| Compound | Space group | Case | Method | Result |
|---|---|---|---|---|
| SbSc<sub>5</sub>Se<sub>5</sub> | Cm | spin-orbit: if heavy | the bands' velocities (r²SCAN, with PBEsol's spin-orbit correction) | unscreened plasma frequency ω<sub>p</sub> from the r²SCAN functional 3.49 eV |
| Ba<sub>3</sub>Pd<sub>4</sub>Sb<sub>4</sub> | C2/m | - | the bands' velocities (r²SCAN, with PBEsol's spin-orbit correction) | unscreened plasma frequency ω<sub>p</sub> from the r²SCAN functional 2.87 eV |
| Y5SiS4 | I4/m | - | r²SCAN | unscreened plasma frequency ω<sub>p</sub> from the r²SCAN functional 4.96 eV; r2SCAN resistivity of a square wire of width 8 nm at room temperature 31.4 μΩ-cm; phonon contribution to the resistivity at 77 K (Ziman formula, r2SCAN meta-GGA) 2.82 μΩ-cm; Drude relaxation time at room temperature (r2SCAN) 9.9 fs; phonon-limited temperature coefficient of resistivity α (r2SCAN, 300 K) 0.371 % per K; ratio of the largest to the smallest principal resistivity calculated with r2SCAN 1.18 |
| NPbTb<sub>2</sub> | P6<sub>3</sub>/mmc | - | r²SCAN | unscreened plasma frequency ω<sub>p</sub> from the r²SCAN functional 3.89 eV; r2SCAN resistivity of a square wire of width 8 nm at room temperature 34.0 μΩ-cm; phonon contribution to the resistivity at 77 K (Ziman formula, r2SCAN meta-GGA) 4.70 μΩ-cm; Drude relaxation time at room temperature (r2SCAN) 12.1 fs; phonon-limited temperature coefficient of resistivity α (300 K) 0.366 % per K; ratio of the largest to the smallest principal resistivity calculated with r2SCAN 6.03 |